{"formula": "Mg2SiB6", "sg": "P6/mmm", "xc": "r2SCAN", "net magnetic moment μ [μB per atom]": 0.00}
{"formula": "tetragonal Al₅HfMn₂", "sg": "I4/mmm, #139", "xc": "MS-B86bl", "net magnetic moment μ [μB per atom]": 0.00}